First-principles data

Task: estimate the DFT-PBEsol result for Cd₃Hg₂Se₃Te₂ (space group No. 8).
Answer: cell volume V 612.3 Å³ and number of formula units Z 2

Q: What does DFT-PBEsol give for Y₃IrAl₃SnGe (space group No. 174)?
A: The cell volume V is 182.1 Å³ and the number of formula units Z is 1.

Q: What does DFT-r2SCAN give for HfTa₂Sn₃ (space group No. 12)?
A: The cell volume V is 2016 Å³ and the number of atoms in the cell is 96.

Task: estimate the MACE-MPA-0 (machine-learned potential) result for TiCu (space group No. 194).
Answer: cell volume V 66.62 Å³ and number of atoms in the cell 4

Q: What does DFT-r2SCAN give for Cs₃RbPb₂Ge₂ (space group No. 5)?
A: The cell volume V (32 atoms) is 1447 Å³.

Task: estimate the MACE-MPA-0 (machine-learned potential) result for Ta4NbCN4 (space group P3m1).
Answer: cell volume V (10 atoms) 110.0 Å³

Q: What does r2SCAN+U give for Ag₂Cu₂O₃ (space group No. 141)?
A: The cell volume V is 371.3 Å³ and the number of formula units Z is 4.

Q: What does r2SCAN+rVV10 give for TiNb5 (space group P-3m1)?
A: The cell volume V is 106.6 Å³ and the number of formula units Z is 1.

Q: What does DFT-r2SCAN give for HfNbW₂Mo₂ (space group No. 44)?
A: The cell volume V is 212.1 Å³ and the number of formula units Z is 2.

Q: What does vdW-DF2 give for D019 Mg₃Cd?
A: The cell volume V is 183.6 Å³, the number of formula units Z is 2 and the volume per atom is 22.95 Å³.

Task: estimate the MACE-MPA-0+D3(BJ) (machine-learned potential) result for Cd₂Zn₃S₃Se₂ (space group No. 44).
Answer: cell volume V 459.9 Å³ and number of atoms in the cell 20

Q: What does DFT-PBEsol give for Fe₄Ni (space group No. 69)?
A: The cell volume V is 216.7 Å³, the number of formula units Z is 4 and the volume per atom is 10.83 Å³.